DFT results

According to r2SCAN, a H(i) center in Nd3Lu4Mg13 [No. 160] (remark: 4f moments left out) has a binding energy for single-H insertion of 0.53 eV, a lattice volume expansion due to a single hydrogen interstitial of -0.1 Å3 and a M_tot(host cell + one H atom) − M_tot(host cell) of 0.00 μB.

At the r2SCAN level, a H(i) center in NdCuAl3 [No. 107] (remark: 4f moments left out) shows a binding energy for single-H insertion of -0.26 eV, a lattice volume expansion due to a single hydrogen interstitial of 2.1 Å3 and a M_tot(host cell + one H atom) − M_tot(host cell) of 0.00 μB.

At the r2SCAN level, a H(i) center in LaNi4B [No. 191] shows a binding energy for single-H insertion of 0.31 eV, a lattice volume expansion due to a single hydrogen interstitial of 2.5 Å3 and a M_tot(host cell + one H atom) − M_tot(host cell) of 0.00 μB.

At the r2SCAN level, interstitial H in LaNi4Al [Cmmm] shows a binding energy for single-H insertion of 0.26 eV, a lattice volume expansion due to a single hydrogen interstitial of 3.4 Å3 and a M_tot(host cell + one H atom) − M_tot(host cell) of 0.00 μB.

At the r2SCAN level, interstitial H in Gd3Pd [Pnma] shows a binding energy for single-H insertion of 0.89 eV, a lattice volume expansion due to a single hydrogen interstitial of 1.4 Å3 and a M_tot(host cell + one H atom) − M_tot(host cell) of -0.56 μB.

According to r2SCAN, interstitial H in CaPd5 [P6/mmm] has a binding energy for single-H insertion of 0.44 eV, a lattice volume expansion due to a single hydrogen interstitial of -8.1 Å3 and a M_tot(host cell + one H atom) − M_tot(host cell) of 0.00 μB.